Calculated properties

[DFT-r2SCAN] SrHBr (P4/nmm): magnitude of e²qQ/h at the H site = 0.0013 MHz, max. NQR freq. (H) = 0.001 MHz, Vzz at the Br nucleus = -1.77 ×10²¹ V/m², EFG asymmetry parameter η at the Br site = 0.00, magnitude of e²qQ/h at the Br site = 13.2 MHz, max. NQR freq. (Br) = 6.62 MHz
[r²SCAN+U] CoIrAsO6 (P-31c): magnitude of e²qQ/h at the As site = 20.5 MHz, max. NQR freq. (As) = 10.3 MHz, Vzz at the O nucleus = -10.1 ×10²¹ V/m², EFG asymmetry parameter η at the O site = 0.45, magnitude of e²qQ/h at the O site = 6.25 MHz, max. NQR freq. (O) = 1.81 MHz